Computed values

Crystal, Symmetry, Functional, Remark, Result
tetragonal Fe₂C (diiron carbide), No. 140, rev-vdW-DF2, another spin order may be lower, net magnetic moment 3.22 μB/formula unit
rock-salt uranium monobismuthide, -, PBEsol+SOC, another spin order may be lower, net moment 2.28 μB/formula unit
triclinic ReSb₅O₁₂(SO₄)₄, No. 1, r2SCAN+rVV10, -, magnetic moment per formula unit 0.00 μB
orthorhombic Li₃ScMo₂Ir₆, No. 71, r2SCAN+rVV10, -, total magnetic moment 0.00 μB/formula unit
LiFeO2, Fd-3m, r2SCAN, -, net magnetic moment 0.00 μB/formula unit
tetragonal CrAl₃, No. 139, SOGGA11, not the ground state, magnetic moment 1.81 μB per formula unit
trigonal CuMgCrTe₃, No. 156, r2SCAN+rVV10, the magnetic order is undecided, magnetic moment 3.1 μB/formula unit
hexagonal Ta₃GaC₂, No. 194, r2SCANh, -, total spin moment per formula unit 0.00 μB
monoclinic K₂NaAlO₃, No. 12, r2SCAN, -, net magnetic moment 0.00 μB per formula unit
monoclinic NaFeW₂O₈ (sodium iron double tungstate), No. 13, r2SCAN+U, -, total spin moment 0.00 μB/formula unit
half-Heusler MgAuSn, -, r2SCAN+rVV10, -, magnetic moment 0.00 μB per formula unit
trigonal NiIr₂O₆, No. 150, r2SCAN, -, total magnetization per formula unit 1.70 μB